| Formula | Space group | Theory | Result |
|---|---|---|---|
| InS2Y | R-3m, no. 166 | r2SCAN+rVV10 | volume of the conventional unit cell (hexagonal axes, Z = 3) 303.6 Å³; volume per atom 25.30 Å³ |
| YNi5 | P6/mmm | SevenNet-l3i5 (machine-learned potential) | volume of the conventional unit cell (6 atoms) 81.48 Å³ |
| Mo3Pt5 | Pmm2, no. 25 | EAM (force field) | volume of the conventional unit cell (8 atoms) 122.9 Å³ |
| Li2MgO4Ti | C2/m, no. 12 | r2SCAN+U | volume of the conventional unit cell 144.6 Å³; number of formula units Z 2 |
| B6K | Pm-3m, no. 221 | N12 | volume of the conventional unit cell 73.98 Å³; number of formula units Z 1; volume per atom 10.57 Å³ |
| PdV7 | I4/mmm, no. 139 | r2SCAN | volume of the conventional unit cell 214.4 Å³; number of atoms in the cell 16 |
| Ir3La2NiP4 | P-4m2, no. 115 | r2SCAN | volume of the conventional unit cell (Z = 1) 168.9 Å³ |
| hexagonal Si3Ti5 | - | LAK | volume of the conventional unit cell (Z = 2) 250.2 Å³ |
| B2O5V | C2, no. 5 | r2SCAN+U | volume of the conventional unit cell 158.7 Å³; number of formula units Z 2 |
| AcCsSeTe | R3m, no. 160 | PBEsol | volume of the conventional unit cell (hexagonal axes, Z = 3) 489.6 Å³ |
| AsSe4Tl3Zn | P1, no. 1 | PBEsol | volume of the conventional unit cell 253.0 Å³; number of atoms in the cell 9 |
| ScGaBi2S6 | Pm | HSE06 | volume of the conventional unit cell 252.1 Å³; number of formula units Z 1; volume per atom 25.21 Å³ |